Calculated properties

r²SCAN predicts that cubic Y4RuAg (F-43m, No. 216) has an elastic constant (C11) of 86.8 GPa, an elastic constant (C12) of 45.8 GPa and an elastic constant (C44) of 17.5 GPa.

r²SCAN predicts that monoclinic Y2Hf2N3 (C2/m, No. 12) has an elastic constant (C11) of 281 GPa, an elastic constant (C12) of 85.7 GPa, an elastic constant (C13) of 112 GPa, an elastic constant (C22) of 320 GPa, an elastic constant (C23) of 83.2 GPa and an elastic constant (C33) of 365 GPa.

r²SCAN predicts that orthorhombic TiAsTe (Immm, No. 71) has an elastic constant (C11) of 163 GPa, an elastic constant (C12) of 26.1 GPa, an elastic constant (C13) of 65.9 GPa, an elastic constant (C22) of 191 GPa, an elastic constant (C23) of 36.5 GPa and an elastic constant (C33) of 171 GPa.

r²SCAN gives Sr3RuO6 (P1) an elastic constant (C44) of 45.3 GPa, an elastic constant (C55) of 39.7 GPa, an elastic constant (C66) of 51.9 GPa, an elastic constant (C14) of 0.6 GPa, an elastic constant (C15) of -7.1 GPa and an elastic constant (C16) of 8.1 GPa.